compound	space group	system	theory	remark	result
Ni3Mo4	Cmmm, no. 65	-	DFT (LDA)	doubtful: the cells may be in different spin or electronic states, so their differences needn't come from the stated change	density of states N(E) averaged over approximately EF ± 0.4 eV 1.140 states/eV per atom
Fe2NbZrAs2	Pmn21, no. 31	-	DFT (LDA)	-	density of states N(E) averaged over approximately EF ± 0.4 eV 0.754 states/eV per atom
AgNi2S4	P2/m, no. 10	ε_biax = -2.4% in the (001) plane	DFT (r2SCAN)	-	density of states N(E) averaged over approximately EF ± 0.4 eV 0.357 states/eV per atom; energy relative to the unstrained structure 8.326 meV atom⁻¹; ⟨σ∥⟩ (tension positive) -3.191 GPa
AlGaO2	R-3m, no. 166	-	DFT (LDA)	-	density of states N(E) averaged over approximately EF ± 0.4 eV 0.036 states/eV per atom
Y2NO	R-3m, no. 166	C-on-N substitution (C(N)), 1/7 substitution	hybrid DFT (HSE06)	-	density of states N(E) averaged over approximately EF ± 0.4 eV 0.212 states/eV per atom
Zr3CN2	P-6m2	-	hybrid DFT (HSE06)	-	density of states N(E) averaged over approximately EF ± 0.4 eV 0.213 states/eV per atom
PbSnGe2Te6	P312, no. 149	-	vdW-DF3-opt2	-	density of states N(E) averaged over approximately EF ± 0.4 eV 0.411 states/eV per atom
SnNi14Mn	P4/mmm, no. 123	neutral Ni vacancy (V(Ni)) (site 2 of 5), periodic cell with 32 atoms	SOGGA	-	density of states N(E) averaged over approximately EF ± 0.4 eV 1.338 states/eV per atom; spin polarization ratio near the Fermi energy -38.80 %; net μ_spin per cell 19.14 Bohr magnetons; highest spin magnetic moment among all atomic sites 3.232 Bohr magnetons